Simulation summary

| formula | space group | system | functional | remark | static dielectric constant |
|---|---|---|---|---|---|
| AgBO2 | C2/m | - | r²SCAN | - | 6.8 |
| AgAlMg2Se4 | I-42m | +0.8% biaxial strain parallel to (001) | PBEsol | - | 8.2 |
| Pb2Cd3SSe4 | Imm2 | - | PBEsol | doubtful | 35.2 |
| AsBiCaO6 | P312 | - | PBEsol | - | 12.0 |